First-principles data

formula  space group  theory  result
trigonal Ca2LiRb3F9  P-3m1, trigonal  r2SCAN  unit cell volume 242.9 Å³; number of atoms in the cell 15
monoclinic Mo7WN12  Cm, monoclinic  r2SCAN  unit cell volume (40 atoms) 399.2 Å³
rhombohedral YTlO3  R-3, rhombohedral  r2SCAN  cell volume (hexagonal axes, Z = 6) 434.4 Å³
tetragonal ZnCd4S5  I-4m2, tetragonal  HSE06  conventional cell volume 486.0 Å³; number of atoms in the cell 20
rhombohedral BiInK2I6  R-3, rhombohedral  PET-MAD-S 1.6+D3(BJ) (machine-learned potential)  unit-cell volume (hexagonal axes) 1362 Å³; number of atoms in the cell 30; volume per atom 45.41 Å³
triclinic AgI4  P1, triclinic  r²SCAN+rVV10  unit cell volume (Z = 2) 386.4 Å³
Li5MgPb3  P3m1  r2SCAN  unit-cell volume (Z = 1) 191.8 Å³
orthorhombic Y2Ge3N6  Fdd2, orthorhombic  r2SCAN  conventional cell volume (88 atoms) 1216 Å³; volume per atom 13.82 Å³
Heusler InNi2Mg  Fm-3m, cubic  HSE06  volume of the unit cell (Z = 4) 230.1 Å³; volume per atom 14.38 Å³
rhombohedral Ag11Sb  R-3m, rhombohedral  r2SCAN  unit cell volume (hexagonal axes) 1294 Å³; number of atoms in the cell 72
PtNiGe2  Pmn21  PBEsol  unit cell volume (8 atoms) 118.2 Å³
Ga2NbO5  P1  r2SCAN  cell volume V 752.6 Å³; number of formula units Z 8
monoclinic Ag2BaGeSeS3  Cm, monoclinic  PBEsol  unit cell volume 376.1 Å³; number of atoms in the cell 16
Sr3Mg3Sn2O  P1  SevenNet-l3i5 (machine-learned potential)  unit cell volume 243.7 Å³; number of formula units Z 1
B2 RuAl  Pm-3m  PBE  unit cell volume (Z = 1) 27.09 Å³
Be2Zn3Se2Te3  R3m  r2SCAN  cell volume V (hexagonal axes) 717.6 Å³; number of atoms in the cell 30